Ca₃ScSe₄ [Cmmm] was studied in r2SCAN, where its volume of the conventional unit cell (16 atoms) equals 389.4 Å³.
BaVN₃ [P2₁/m] was studied in r2SCAN, where its conventional cell volume (Z = 2) equals 151.8 Å³.
Within r²SCAN+rVV10, W₁₈ReS₃₅ [P3m1] is found to have a unit cell volume of 967.1 Å³ and a number of atoms in the cell of 54.
Within r2SCAN, K₂Lu₂HfO₆ [C2/m] is found to have a conventional cell volume of 355.7 Å³, a number of atoms in the cell of 22 and a volume per atom of 16.17 Å³.
Zr₂PdCu₃Al₂ [P3m1] was studied in MACE-MPA-0 (machine-learned potential), where its cell volume V (Z = 1) equals 128.8 Å³ and its volume per atom equals 16.10 Å³.
double perovskite Bi₂FeCrO₆ was studied in r²SCAN+rVV10, where its cell volume V (hexagonal axes, Z = 3) equals 360.6 Å³.
β-Ba₂TiO₄ was studied in vdW-DF2, where its unit cell volume equals 532.3 Å³ and its number of formula units Z equals 4.
orthorhombic BaF₂ was studied in PBE, where its unit cell volume equals 229.1 Å³ and its number of formula units Z equals 4.
Pb5Ge4Si7 [Pm] was studied in r2SCAN, where its conventional cell volume (Z = 1) equals 415.1 Å³.
SrMgCu₂Cd₂ [P3̄m1] was studied in r²SCAN+SOC, where its cell volume equals 132.1 Å³ and its number of formula units Z equals 1.
Within PET-OMAD-S+D3(BJ) (machine-learned potential), Al₂SeSCl₂ [Pm] is found to have a unit cell volume of 139.3 Å³ and a number of formula units Z of 1.
BaOs₂O₆ [P6₃/mcm] was studied in r2SCAN, where its volume of the conventional unit cell equals 273.8 Å³, its number of formula units Z equals 2 and its volume per atom equals 15.21 Å³.
Within r²SCAN+rVV10, Rb₂Pt₃O₄ [R3̄m] is found to have a volume of the unit cell (hexagonal axes, Z = 3) of 518.9 Å³.
Zr₄RuPt [I422] was studied in LDA, where its unit cell volume equals 229.7 Å³ and its number of atoms in the cell equals 12.
Within CHGNet 0.3.0 (machine-learned potential), La2NiZrO6 [R-3] (remark: not the ground state) is found to have a cell volume (hexagonal axes, Z = 3) of 401.1 Å³.
Ti₂RuO₆ [P3̄1m] was studied in r2SCAN, where its cell volume equals 92.25 Å³ and its number of atoms in the cell equals 9.
Within r²SCAN+U, WMo7O24 [R3] is found to have a conventional cell volume (hexagonal axes) of 1288 Å³ and a number of formula units Z of 3.
RbC₈I [Pm] was studied in rev-vdW-DF2, where its unit cell volume (Z = 1) equals 164.5 Å³.
RbCdIrH₆ [F4̄3m] was studied in BLYP+D3(BJ)+SOC, where its cell volume V equals 415.9 Å³ and its number of formula units Z equals 4.
Within r²SCAN+U, CrV₂O₆ [P4₂/mnm] is found to have a cell volume V (Z = 2) of 175.9 Å³.
Within PET-MAD-S 1.6 (machine-learned potential), InGa₆P₅As₂ [R3m] is found to have a volume of the unit cell (hexagonal axes, 42 atoms) of 910.9 Å³ and a volume per atom of 21.69 Å³.
Hf₆TiN₈ [Fm3̄m] was studied in r2SCAN, where its unit cell volume equals 711.0 Å³, its number of atoms in the cell equals 60 and its volume per atom equals 11.85 Å³.
Within HSE03+SOC, Ru₂PtCuAl₂ [C2] is found to have a unit cell volume (Z = 2) of 163.3 Å³.
Within MACE-MPA-0 (machine-learned potential), LuSc₂AlO₆ [R3] is found to have a volume of the conventional unit cell (hexagonal axes, 30 atoms) of 345.3 Å³ and a volume per atom of 11.51 Å³.
Within r²SCAN+U, Na₅MnOF₅ [R3m] is found to have a volume of the unit cell (hexagonal axes, Z = 3) of 448.2 Å³ and a volume per atom of 12.45 Å³.
Within revTPSS, NiAs-type NiS is found to have a unit cell volume of 53.60 Å³ and a number of atoms in the cell of 4.
InCuSn₂ [Pmma] was studied in PBE, where its conventional cell volume equals 202.1 Å³ and its number of formula units Z equals 2.
Fe₂SnCl₆ [C2/m] was studied in r²SCAN+U, where its unit cell volume equals 439.9 Å³, its number of atoms in the cell equals 18 and its volume per atom equals 24.44 Å³.
Within r2SCAN, RuNb2O5 [Cmcm] is found to have a unit cell volume (Z = 4) of 389.8 Å³.
Within HSE06, Cs₃LuCl₆ [R3̄c] is found to have a cell volume (hexagonal axes) of 2413 Å³, a number of formula units Z of 6 and a volume per atom of 40.22 Å³.
BeSiAs₂ [P6̄m2] was studied in optB88-vdW, where its volume of the conventional unit cell equals 75.21 Å³ and its number of formula units Z equals 1.
Within MACE-MPA-0 (machine-learned potential), La₂YO₃ [P3̄m1] is found to have a volume of the unit cell (6 atoms) of 95.14 Å³.